1. C13H20O5 (space group P21): r2SCAN + SOC r2SCAN gap with the coupling 5.11 eV
2. MgZn3S4 (space group I-42m), Li incorporated on the Zn sublattice, site 4d at 0 0.5 0.25, in the growth that favours it most: r2SCAN with HSE06 band edges (remark: further charges may be stable) formation energy with Fermi level in mid gap -0.05 eV
3. Au (111)/MgO (100) junction, coincidence cell 2: r2SCAN+rVV10 shortest distance across 2.91 Å, interface dipole 1.23 eV
4. Fe4Pt5Ni4 (space group I4/m): PET-OMat-S (machine-learned potential) volume 12.7 Å³ per atom